DFT results

- scheelite-type hafnium germanate: DFT (r2SCAN) single-particle level of the hole polaron measured from the VBM 1.56 eV, hole self-trapping energy 0.501 eV
- Ni₂BeSi₂ (space group P3̄m1): DFT (r2SCAN) ε″ (interband, 0.5 eV) 17, ε″ (interband, 0.75 eV) 16, ε″ (interband, 1 eV) 13, ε″ (interband, 1.25 eV) 11, ε″ (interband, 1.5 eV) 11, ε″ (interband, 2 eV) 12
- manganese dioxide (space group R3̄m): r2SCAN+U+rVV10 hole effective mass in the ab plane 2.3 m_0, hole effective mass along the c axis 4.1 m_0
- OsO2 (space group Pa-3): DFT (r2SCAN) shear modulus G 170 GPa, E-modulus 438 GPa, Poisson ratio (ν) 0.29, density 12.7 g/cm^3, bulk modulus 341 GPa, universal anisotropy index A^U 0.14 [measured: OsO2 (phase not stated): density 11.4 g/cm³ (tetragonal)]
- AlB2-type zirconium diboride (space group P6/mmm): DFT (r2SCAN) plasma frequency ωp 4.5 eV, vF,rms 0.95 ×10⁶ m/s, logarithmic moment ωln of the Eliashberg function 45 meV, coupling-weighted RMS phonon energy 56 meV, EPC constant λ × second moment of the phonon energy ⟨ω²⟩ 400 meV², phonon energy ħω where cumulative λ(ω) reaches λ/2 34 meV
- Sr₄Te₃ (space group R3̄m), neutral Sr vacancy defect (6-fold site), supercell size: 28 atoms, chemical potential limit: Sr-rich: AM05 (remark: doubtful: it includes the strain energy of another functional's geometry) E_form 2.66 eV
- Sr₂Ag₃Au₂ (space group C2/m): DFT (r2SCAN) product of resistivity and electron mean free path along the least favourable axis 27.8 ×10⁻¹⁶ Ω m²
- CrB-type ThIr: DFT (r2SCAN) ωp 5.66 eV, Fermi-surface rms average of vF 6.96 ×10⁵ m/s, λ × ρ0 11.3 ×10⁻¹⁶ Ω m², smallest principal plasma frequency 4.96 eV, largest principal plasma frequency 6.27 eV, ρλ product along the best axis 9.25 ×10⁻¹⁶ Ω m²
- Fr3Ag3As2 (space group R-3m): r2SCAN+rVV10 electron band mass 0.38 m_0
- CaPd3Ti4O12 (space group Im-3), electrons: HSE06 with spin–orbit coupling thermopower at 300 K for a doping level of 1e+18 cm⁻³ -657 μV/K, thermopower at 300 K for a doping level of 1e+19 cm⁻³ -462 μV/K, thermopower at 300 K for a doping level of 1e+20 cm⁻³ -282 μV/K, thermopower at 300 K for a doping level of 1e+21 cm⁻³ -137 μV/K
- CaRhB (space group P4/nmm): r2SCAN+rVV10 Ca 3d projected DOS at the Fermi level (states/eV per Ca atom) 0.17, Rh 4d projected DOS at the Fermi level (states/eV per Rh atom) 0.11, B 2p projected DOS at the Fermi level (states/eV per B atom) 0.13
- TiCoPdCu (space group P4mm): DFT (r2SCAN) magnetic moment 0.00 μ_B/atom
- Cs2UF6 (space group P-3m1): r2SCAN+U magnetic moment at the U site 1.66 μB
- Ti₂Pd₃Au₂ (space group C2/m): DFT (r2SCAN) electric field gradient Vzz at Ti 0.94 ×10²¹ V/m², Ti quadrupolar asymmetry parameter ηQ 1, Ti quadrupolar coupling magnitude 5.62 MHz, highest zero-field quadrupole resonance frequency of the Ti nuclei 1.08 MHz
- Cd₂HgZnSe₄ (space group P3m1): DFT (r2SCAN) lowest Γ-point phonon frequency excluding acoustic modes (imaginary reported as negative) 20.91 1/cm, average lattice thermal conductivity at 300 K 1.479 W/(m·K), lattice contribution to the thermal conductivity normal to the c axis at 300 K 1.728 W/(m·K), c-axis κ_lat at 300 K 0.983 W/(m·K), orientation-averaged phonon thermal conductivity at 300 K for isotopically pure material 1.493 W/(m·K)
- LaDyO₂Cl₂ (space group P4mm): r2SCAN+rVV10 (remark: 4f levels left out) theoretical VBM–CBM gap 4.59 eV